Computed values

Calculations on SiZrOxNy glass (Si:Zr = 83:17, O:N = 84:16) with r2SCAN (remark: a learned potential made the glass) yield a static dielectric constant of 6.178.
Calculations on In₀.₁₄Si₀.₂₉Te₀.₃₈Se₀.₁₉ glass with r2SCAN (remark: a learned potential made the glass) yield a static dielectric constant of 12.0.